Simulation summary

Zn4CuGaAs (No. 123) / PBEsol / cell volume (7 atoms): 108.6 Å³
Pd2NiIn3 (No. 123) / HSEsol / cell volume: 96.86 Å³ / number of atoms in the cell: 6 / volume per atom: 16.14 Å³
V2O3 (No. 11) / r²SCAN+U / cell volume (Z = 4): 263.2 Å³
rock-salt GeC / PET-OMAD-S (machine-learned potential) / cell volume: 81.69 Å³ / number of formula units Z: 4 / volume per atom: 10.21 Å³
Mg14HfSn (Amm2) / r2SCAN / cell volume (Z = 2): 711.7 Å³
C15 ScAl2 (Fd-3m) / PET-OMAD-S (machine-learned potential) / cell volume (Z = 8): 426.3 Å³
ErBiCl6 (No. 38) / r²SCAN+rVV10 / cell volume: 384.5 Å³ / number of atoms in the cell: 16
wurtz-stannite AgCd2GaS4 / B3LYP / cell volume (Z = 2): 396.8 Å³
K2Te2 (No. 194) / HSE06 / cell volume: 341.9 Å³ / number of formula units Z: 2 / volume per atom: 42.74 Å³
Ag3Zn4Al4 (No. 2) / PET-OMAD-S (machine-learned potential) / cell volume (11 atoms): 170.3 Å³
Na3K2F5 (No. 166) / PBEsol / cell volume (hexagonal axes): 442.6 Å³ / number of atoms in the cell: 30
Zr2TiRh (No. 123) / r2SCAN / cell volume (4 atoms): 75.25 Å³ / volume per atom: 18.81 Å³
Ti5Hg (Pmmn) / r2SCAN / cell volume: 212.3 Å³ / number of formula units Z: 2
TiWC2 (No. 123) / PBEsol / cell volume: 39.96 Å³ / number of atoms in the cell: 4 / volume per atom: 9.990 Å³
Ag2BeSiO4 (No. 82) / r2SCAN / cell volume: 177.9 Å³ / number of atoms in the cell: 16 / volume per atom: 11.12 Å³
Mg27Te23S4 (No. 216) / r²SCAN+rVV10 / cell volume: 6815 Å³ / number of atoms in the cell: 216
LaTi2In3 (P4/mmm) / PBEsol / cell volume: 132.3 Å³ / number of formula units Z: 1
CdTiO3 (No. 36) / PBEsol / cell volume (Z = 4): 229.0 Å³ / volume per atom: 11.45 Å³
LaPtPb (No. 189) / r2SCAN / cell volume (Z = 3): 225.7 Å³
BaPtSeO6 (No. 149) / PET-OMat-S (machine-learned potential) / cell volume (9 atoms): 134.8 Å³
TiRhPt (No. 44) / r2SCAN / cell volume: 89.39 Å³ / number of formula units Z: 2
Rb2CaH4 (No. 139) / r2SCAN / cell volume (14 atoms): 298.2 Å³
InNbO4 (No. 109) / PET-MAD-S 1.6 (machine-learned potential) / cell volume: 295.4 Å³ / number of atoms in the cell: 24 / volume per atom: 12.31 Å³
GeTiO4 (No. 9) / PBEsol / cell volume (Z = 4): 506.6 Å³
AlPS4 (P-42c) / PET-MAD-S 1.6+D3(BJ) (machine-learned potential) / cell volume: 290.1 Å³ / number of formula units Z: 2
Ti5As2S (No. 55) / r2SCAN / cell volume: 249.4 Å³ / number of atoms in the cell: 16 / volume per atom: 15.59 Å³
LaGa2 (No. 191) / r2SCAN / cell volume (3 atoms): 71.76 Å³ / volume per atom: 23.92 Å³
YIF8 (P-1) / r²SCAN+rVV10 / cell volume: 1107 Å³ / number of formula units Z: 8
Na3Mo4O12 (No. 123) / r2SCAN / cell volume (19 atoms): 227.6 Å³
Al3As2Sb (No. 156) / r2SCAN / cell volume: 150.0 Å³ / number of formula units Z: 1
cubic KZnF3 / WC / cell volume (Z = 1): 66.46 Å³
Ti3In (No. 69) / HISS / cell volume: 284.2 Å³ / number of formula units Z: 4 / volume per atom: 17.76 Å³